Compound & Symmetry & Theory & Result \\
\hline
monoclinic Ag2TeO4 & No. 15 & r²SCAN & mh* along b 4.0 m_e; effective mass of holes in a direction inclined at 24° to [10−1] 4.5 m_e; effective mass of holes in the [101] direction 11 m_e \\
monoclinic SrMnTi(PO4)3 & No. 9 & r2SCAN+U & mh at 8° to the (100) plane normal 1.7 m_e; mh* (8° from c) 2.3 m_e; mh* along b 3.1 m_e \\
hexagonal Na3Ca3InP4 & No. 186 & r²SCAN & ab-plane hole mass 1.2 m_e; c-axis hole effective mass 0.26 m_e \\
monoclinic BaAu2GeSe2S2 & No. 5 & r2SCAN+rVV10 & mh at 4° to the (100) plane normal 0.31 m_e; mh* along b 0.51 m_e; mh* (4° from c) 1.8 m_e \\